Calculated properties

rock-salt CsH [Fm-3m] was studied in PET-OMAD-S (machine-learned potential), where its volume of the conventional unit cell (Z = 4) equals 244.5 Å³.